DFT results

Task: estimate the DFT (r2SCAN) result for rhombohedral Y2SbTe (space group R-3m, rhombohedral).
Answer: calculated energy band gap 0.00 eV

Q: What does r2SCAN+U give for orthorhombic Sr2TbCu2GaO7 (space group Ima2, orthorhombic) (remark: 4f levels left out)?
A: The calculated Eg (direct) is 1.87 eV.

Q: What does DFT (r2SCAN) give for Sc6CoRh5 (space group Cmmm) (remark: metallic, and in good metals electrons carry most of the heat)?
A: The bulk-to-shear modulus ratio is 2.18, the longitudinal sound velocity vL is 5.65 km/s, the transverse acoustic velocity is 3.01 km/s, the Debye sound velocity vD is 3.36 km/s, the TD is 394 K and the κ_min is 1.0 W/(m·K).

Task: estimate the DFT (r2SCAN) result for orthorhombic CaMnTi2N4 (space group Cmcm, orthorhombic).
Answer: magnetization M 0.00 μB/atom

Q: What does Eliashberg theory (on r2SCAN's linear response, with PBEsol's spin-orbit correction) give for tetragonal Pt2Ge (space group I4/mmm, tetragonal)?
A: The Sommerfeld coefficient γ (r2SCAN, SOC-corrected where applicable) is 2.36 mJ/(mol K²), the anisotropic Migdal–Eliashberg critical temperature Tc (r²SCAN, SOC-corrected where applicable) is 0.2 K, the electron-phonon mass enhancement parameter λ at the r2SCAN level, after any spin-orbit coupling correction is 0.29, the isotropic Eliashberg Tc (r2SCAN, SOC-corrected where applicable) is 0.0 K, the λ × mean-squared phonon energy is 49.9 meV² and the ω_log (r2SCAN, with any SOC correction) is 9.0 meV.

Q: What does DFT (r2SCAN) give for cubic IrSn2 (space group Fm-3m, cubic)?
A: The plasma frequency is 6.03 eV, the Fermi-surface rms average of vF is 8.64 ×10⁵ m/s and the ρλ is 12.1 ×10⁻¹⁶ Ω m².

Task: estimate the hybrid DFT (HSE06) result for tetragonal NbVAu2 (space group P4/mmm, tetragonal) ((110) plane strained biaxially by -0.75%).
Answer: volume per atom 16.2 Å³/atom

Q: What does rMS-RPBEl give for a (010) slab of orthorhombic AgInHfS3 (space group Cmcm, orthorhombic) (15.0 Å thick)?
A: The surface ionisation energy is 4.80 eV.

Q: What does HSE06+SOC give for electrons in C5H7O2Tl (space group Iba2)?
A: The absolute Seebeck coefficient S(T = 900 K) at doping level N = 1e+18 cm⁻³ is -722 μV K⁻¹, the absolute Seebeck coefficient S(T = 900 K) at doping level N = 1e+19 cm⁻³ is -524 μV K⁻¹, the absolute Seebeck coefficient S(T = 900 K) at doping level N = 1e+20 cm⁻³ is -327 μV K⁻¹ and the absolute Seebeck coefficient S(T = 900 K) at doping level N = 1e+21 cm⁻³ is -140 μV K⁻¹.

Task: estimate the rVV10 result for ludlockite PbFe4As10O22 (remark: not the ground state).
Answer: largest on-site spin moment 3.921 μB

Q: What does r2SCAN+rVV10 give for orthorhombic TiSi(001)/orthorhombic ZnGeN2(100)?
A: The closest atomic contact across the interface is 1.79 Å and the interfacial dipole is -0.80 eV.

Q: What does DFT (r2SCAN) give for monoclinic Ag3O4 (space group P21/c, monoclinic)?
A: The electron occupation of the 4d subshell per silver atom is 9.2, the centre of gravity of the occupied Ag 4d states with respect to the Fermi energy is -4.49 eV, the electron occupation of the 2p subshell per oxygen atom is 4.9 and the centre of gravity of the occupied O 2p states with respect to the Fermi energy is -3.80 eV.

Task: estimate the DFT (r2SCAN) result for MgSiF6 (space group Fm-3m).
Answer: calculated Eg (direct) 8.56 eV

Task: estimate the HISS result for cubic PtSTe (space group F-43m, cubic).
Answer: volume per atom 24.6 Å³/atom

Q: What does DFT (r2SCAN) give for a neutral Pd interstitial (Pd_{i}) in orthorhombic BaPd4B (space group Pnma, orthorhombic) (24 atoms per supercell)?
A: The maximum atomic displacement in the host lattice is 0.724 Å.

Task: estimate the DFT (r2SCAN) result for rhombohedral W6Fe7 (space group R-3m, rhombohedral).
Answer: rigidity modulus 112 GPa and E 286 GPa

Q: What does r2SCAN+D3(BJ) give for rhombohedral NbSeSH (space group R3m, rhombohedral) (2/2 SL)?
A: The calculated density is 5.367 g/cm3, the average nearest-neighbor distance is 2.262 Å, the lattice constant a is 3.370 Å, the lattice parameter c is 38.68 Å, the mean bond length at the S site for 6-fold coordination is 2.531 Å and the mean bond length at the Se site for 6-fold coordination is 2.627 Å.

Task: estimate the r2SCAN+U+rVV10 result for monoclinic MnH2Cl4 (space group C2/m, monoclinic).
Answer: average spin moment per Mn atom including induced moments 5 μB

Q: What does DFT (r2SCAN) give for orthorhombic BaInI3 (space group Pnma, orthorhombic)?
A: The bulk elastic modulus is 14 GPa.

Q: What does DFT (r2SCAN) give for tetragonal LaRh2Cu4 (space group I4/mmm, tetragonal)?
A: The principal component of the electric field gradient at the lanthanum site is -0.29 ×10²¹ V/m², the EFG asymmetry parameter η at the La site is 0.00, the magnitude of the La quadrupole coupling constant is 1.46 MHz, the maximum lanthanum nuclear quadrupole resonance (NQR) frequency is 0.314 MHz, the principal component of the electric field gradient at the rhodium site is 3.32 ×10²¹ V/m² and the EFG asymmetry parameter η at the Rh site is 0.00.

Task: estimate the DFT (PBEsol) result for rhombohedral NaRhCl6 (space group R-3, rhombohedral).
Answer: volume per atom 22.5 Å³/atom

Q: What does r2SCAN+U give for tetragonal CuMg30NiO32 (space group P4/mmm, tetragonal)?
A: The valence band effective density of states Nv at 300 K is 6e+20 cm⁻³, the splitting between the top valence band and the next same-spin band is 1.09 eV and the separation of the valence-band edges of the two spin channels is 0.52 eV.

Task: estimate the DFT (r2SCAN) result for a (120) slab of orthorhombic NaEuAsS4 (space group Ama2, orthorhombic) (top layer a half-occupied layer of S, then a half-occupied layer of EuS2, a half-occupied layer of S and As).
Answer: shift of the outer S atoms toward the vacuum, relative to the slab midplane 0.01 Å

Q: What does r2SCAN+rVV10 give for rock-salt ErAs(100)/γ-AgI(100)?
A: The closest atomic contact across the interface is 2.53 Å and the interfacial dipole is -0.538 eV.